First-principles data

When Nb3Te2 (I4/mmm, tetragonal) is calculated with DFT (r2SCAN), the plasma energy is 4.1 eV, the root mean square Fermi speed is 0.56 ×10⁶ m/s, the coupling weighted logarithmic mean phonon energy is 14 meV, the coupling weighted root mean square phonon energy is 17 meV, the lambda times mean square phonon energy is 150 meV² and the phonon energy below which half of lambda lies is 16 meV.